With DFT-r2SCAN, we obtain for Sr2CeTcO6 (space group #14) an antiferromagnetic-to-paramagnetic transition temperature of 29 K, a magnetic transition temperature (MFA) of 53 K, a Weiss constant θ of -116 K, an energy width of the spin-wave spectrum of 16 meV, a maximum magnon velocity of 9.7 km/s and a minimum spin-wave velocity of 1.9 km/s. With r²SCAN+U, we obtain for NaCoFeF6 (space group #163) an antiferromagnetic-to-paramagnetic transition temperature of 5.9 K, a magnetic transition temperature (MFA) of 10 K, a Weiss constant θ of 7.7 K, an energy width of the spin-wave spectrum of 2.8 meV, a maximum magnon velocity of 0.12 km/s and a minimum spin-wave velocity of 0.07 km/s.